{"formula": "Li2YInO4", "sg": "Imm2", "xc": "r2SCAN meta-GGA", "crystal density [g cm⁻³]": 4.99, "cohesive energy [eV/atom]": 5.15}
{"formula": "Cs6Ni2O7", "sg": "C2/m, #12", "xc": "r2SCAN meta-GGA", "crystal density [g cm⁻³]": 4.86, "cohesive energy [eV/atom]": 3.44}
{"formula": "PdSe5", "sg": "P-1, #2", "xc": "r2SCAN+rVV10", "crystal density [g cm⁻³]": 5.64, "energy above the convex hull of competing phases [meV atom⁻¹]": 86, "cohesive energy [eV/atom]": 3.07}
{"formula": "Ba3Si2S", "sg": "Cmmm, #65", "xc": "r2SCAN meta-GGA", "crystal density [g cm⁻³]": 4.17, "energy above the convex hull of competing phases [meV atom⁻¹]": 56, "cohesive energy [eV/atom]": 4.17, "Fermi-level density of states [per eV per atom]": 0.26}
{"formula": "SrMgBi2", "sg": "I4/mmm, #139", "xc": "r2SCAN+rVV10", "crystal density [g cm⁻³]": 6.98, "energy above the convex hull of competing phases [meV atom⁻¹]": 12, "cohesive energy [eV/atom]": 2.94, "Fermi-level density of states [per eV per atom]": 0.20}
{"formula": "LiNb3Te6", "sg": "P-3m1", "xc": "r2SCAN+D4", "crystal density [g cm⁻³]": 6.88, "energy above the convex hull of competing phases [meV atom⁻¹]": 14, "Fermi-level density of states [per eV per atom]": 0.49}
{"formula": "PaCoGa2", "sg": "Cmcm, #63", "xc": "r2SCAN meta-GGA", "crystal density [g cm⁻³]": 10.64, "energy above the convex hull of competing phases [meV atom⁻¹]": 139, "cohesive energy [eV/atom]": 4.58, "Fermi-level density of states [per eV per atom]": 0.29}
{"formula": "delafossite AgScO2", "sg": "R-3m, #166", "xc": "r2SCAN+rVV10", "crystal density [g cm⁻³]": 5.63, "energy above the convex hull of competing phases [meV atom⁻¹]": -24, "cohesive energy [eV/atom]": 5.80}